Q: What does r²SCAN give for Zr6MnZn5 in Immm?
A: The cell volume V is 431.6 Å³, the number of formula units Z is 2 and the volume per atom is 17.98 Å³.

Task: estimate the LDA result for hexagonal gallium monotelluride.
Answer: cell volume V (8 atoms) 234.2 Å³